{"compound": "BiB3O6", "space_group": "C2, No. 5", "method": "DFT-HSE06", "computed direct gap Eg^dir [eV]": 5.84}
{"compound": "KCeIO6", "space_group": "P312", "method": "DFT-HSE06", "computed direct gap Eg^dir [eV]": 3.82}
{"compound": "TlSnF5", "space_group": "P4/m", "method": "DFT-HSE06", "computed direct gap Eg^dir [eV]": 5.63}
{"compound": "Sr2Mg7As6", "space_group": "P2/m, No. 10", "method": "DFT-HSE06", "computed direct gap Eg^dir [eV]": 1.88}
{"compound": "CaThN2", "space_group": "R-3m", "method": "DFT-HSE06", "computed direct gap Eg^dir [eV]": 2.23, "mass per unit volume [g/cm3]": 7.46, "E_hull (compound itself excluded from the hull) [meV atom⁻¹]": 10}
{"compound": "cubic CsPbBr3", "space_group": "Pm-3m, No. 221", "method": "DFT-HSE06", "computed direct gap Eg^dir [eV]": 2.13}
{"compound": "Ag2SnBr6", "space_group": "P-31m", "method": "DFT-HSE06", "computed direct gap Eg^dir [eV]": 0.99}
{"compound": "2H-LiNbSe2", "method": "DFT-HSE06", "computed direct gap Eg^dir [eV]": 1.70}